Crystal & Symmetry & Case & Method & Remark & Result \\
\hline
Pt$_{7}$Ge & I4mm & - & r2SCAN & - & magnetization M 0.0 μ_B/atom \\
Cu2AsSe3 & Fdd2 & - & r2SCAN & - & D(E$_{F}$) 0.61 per eV per atom \\
YB$_{12}$(110)/BeSe(110) & - & - & r2SCAN+rVV10 & this method failed a lab check: work of separation & work of separation 1.56 J m-2 \\
La$_{2}$ZnMnO$_{6}$ & C2/m & - & r2SCAN+U & - & Zn quadrupolar coupling constant C$_{Q}$ (absolute value) 1.59 MHz; highest-frequency Zn NQR line 0.442 MHz; V$_{zz}$(Mn) -0.40 ×10²¹ V/m²; (V$_{xx}$ − V$_{yy}$)/V$_{zz}$ at the Mn site 0.78; Mn quadrupolar coupling constant C$_{Q}$ (absolute value) 3.23 MHz; highest-frequency Mn NQR line 0.886 MHz \\
PbSiO$_{4}$ & P2/c & - & r2SCAN & - & lowest ω$_{opt}$(Γ) (< 0 if imaginary) 100.8 cm-1; orientation-averaged phonon thermal conductivity at 300 K 11.26 W m⁻¹ K⁻¹; directionally averaged lattice thermal conductivity at 300 K without isotope scattering 11.30 W m⁻¹ K⁻¹ \\
monolayer PtSTe stacked on monolayer In2Se3-oct & - & - & r2SCAN+rVV10 with HSE06 band edges & unreliable, as it has next to no gap & conduction band offset E$_{c}$(PtSTe) − E$_{c}$(In$_{2}$Se$_{3}$-oct) 1.326 eV \\
RbBaSb & P6$_{3}$/mmc & - & r2SCAN+rVV10 & - & shear modulus of elasticity 16.2 GPa; E-modulus 40.0 GPa; Poisson coefficient 0.23; density ρ 4.82 g cm⁻³; bulk modulus of elasticity 24.8 GPa; universal anisotropic index 0.18 \\
LaNiRhAsP & P4/nmm & - & r2SCAN & - & elastic tensor component C$_{11}$ 193 GPa; elastic tensor component C$_{13}$ 112 GPa; elastic tensor component C$_{33}$ 230 GPa; elastic tensor component C$_{44}$ 93.3 GPa \\
NaHgNpBr6 & P312 & - & r2SCAN+U & - & magnitude of m$_{s}$(Np) with SOC 3.63 μB \\
Pd$_{5}$PtGe$_{3}$ & Amm2 & - & HSE06 & - & cell volume per atom 15 A^3/atom \\
BaLa$_{2}$(Te$_{3}$O$_{8}$)(TeO$_{3}$)$_{2}$ & C2/c & T = 300 K & r2SCAN & - & median phonon MFP for thermal transport 10 nm; median group velocity of heat-carrying phonons 1.9 km s⁻¹; median relaxation time τ of the heat carriers 5.5 ps \\
GeSbTe3 & R3m & - & r2SCAN+D4 & - & bulk modulus B 30 GPa \\
ZrVSn & P4/nmm & - & PET-OMAD-S (machine-learned potential) & - & lowest ω$_{opt}$(Γ) (< 0 if imaginary) 74.93 cm-1 \\
Cd$_{2}$FeGeO$_{4}$ & P1 & - & r2SCAN+U & - & bulk modulus B 87 GPa \\
cassiterite (SnO$_{2}$) & - & H$_\text{i}$–Zn$_\text{Sn}$ center & HSE06 & the host may rearrange around Zn_Sn–H_i(+1) & defect magnetic moment μ in the q = +1 state 0 μB \\
BiNiSe & Pmn2$_{1}$ & - & r2SCAN & - & Bi 6s PDOS at E$_{F}$ (states/eV/Bi atom) 0.064; Bi 6p PDOS at E$_{F}$ (states/eV/Bi atom) 0.24; Ni 3d PDOS at E$_{F}$ (states/eV/Ni atom) 0.73; Se 4p PDOS at E$_{F}$ (states/eV/Se atom) 0.33 \\